Computed values

Formula	Space group	Functional	Absorption of a small sphere in water (400 to 700 nm) [μm²/μm³]	Absorption of a small sphere in water (700 to 1350 nm) [μm²/μm³]
Ca2Ni4Sn3Ge	P-4m2	r²SCAN	29	5.3
Ag2Au4Zn	Cmmm	r²SCAN	32	1.5
NbMn2Al5	I4/mmm	r²SCAN	13	4.3
Pd5Cu6Zn	Immm	r²SCAN	19	5.1
YAg2Al2	P4/nmm	r²SCAN	24	5.1
Sr2RhCu3Sb4	P-4m2	r²SCAN	23	7.3
MnNiRh4Ga2	P4/mmm	r²SCAN	13	3.8
Sr2Ag3Ga5	P-4m2	r²SCAN	17	4.7
Rh4IrAl5	P4/mmm	r²SCAN	17	7.2
Ti2Co3	I4/mmm	r²SCAN	8.1	5.1
La6SiAs2S3	C2/m	r2SCAN+rVV10	12	14
Mg6Zn5	C2/m	r²SCAN	8.1	1.8
Ba3Ag4In4	C2/m	r²SCAN	32	6.1
Sc2MgBi	P4/mmm	r²SCAN	13	2.7
La3Mg3PdIn2	P-62m	r²SCAN	23	6.0
Y2TiIr2	C2/c	r²SCAN	14	5.9
Y4Ru3Rh	Pmmm	r²SCAN	20	8.0
Zr3TiSb4	R3	r²SCAN	12	5.1
SrPd3Ga2	P6/mmm	r²SCAN	24	4.7
Zr5Ge2	C2/c	r²SCAN	15	5.3
MgRuB	Cmcm	r²SCAN	14	11
Pd4B	C2/c	r²SCAN	22	5.0
ScHf2Ni4Ge2Si2	Immm	r²SCAN	12	4.1
Cu3TiS4	P-43m	r²SCAN	14	5.2
Cr2NiIr	P4/mmm	r²SCAN	7.2	3.9
Hf2Rh5GaB2	P4/mbm	r²SCAN	12	4.5
Ta2MnCo	Fm-3m	r²SCAN	7.7	4.5
CeCu2Ge2	I4/mmm	r²SCAN	16	5.5
BaMgBiSb	I4/mmm	r2SCAN+rVV10	7.8	15
Mg4In2Ga	Immm	r²SCAN	6.0	1.9
RhPdSb	P4/nmm	r²SCAN	16	2.7
LaAg4In8	I4/mmm	r²SCAN	10	2.6